crystal & symmetry & functional & mean E$_{vac}$ for a set of vacancies [eV] \\
\hline
CoAl4 & Cmmm & r2SCAN meta-GGA & 1.31 \\
Sc2Fe3Co & P-43m & r2SCAN meta-GGA & 2.88 \\